First-principles data

r²SCAN+rVV10 gives orthorhombic Rh2S3(100) with a cubic ScAl3(110) overlayer a minimum distance across the interface d_min of 2.27 Å and an interface dipole Δ of -1.36 eV.
r²SCAN+rVV10 gives tetragonal LaOF(001) with a cubic PaIr3(100) overlayer a minimum distance across the interface d_min of 2.24 Å and an interface dipole Δ of -0.59 eV.
r²SCAN+rVV10 predicts that orthorhombic MgB7(010) with a cubic MgCu2(110) overlayer has a minimum distance across the interface d_min of 2.04 Å and an interface dipole Δ of 0.578 eV.
r²SCAN+rVV10 predicts that Pm-3m ZrRu(110) on F-43m GaN(110) has a minimum distance across the interface d_min of 2.34 Å and an interface dipole Δ of 0.64 eV.
r²SCAN+rVV10 gives cubic Cu3TaS4(110) with an orthorhombic CaSnO3(100) overlayer a minimum distance across the interface d_min of 1.97 Å.
r²SCAN+rVV10 predicts that orthorhombic AuSn4(010) with a hexagonal NiSb(0001) overlayer, fit 3 has a minimum distance across the interface d_min of 2.49 Å and a contact potential of 0.162 eV.
r²SCAN+rVV10 gives P63/mmc Cr2AlC(0001) on R-3m NaScO2(10-14), fit 2 a minimum distance across the interface d_min of 2.15 Å and an interface dipole Δ of 2.87 eV.
r²SCAN+rVV10 predicts that hexagonal MoTe2(0001) with a tetragonal NbAs(101) overlayer has a minimum distance across the interface d_min of 3.03 Å and an interface dipole Δ of 0.25 eV.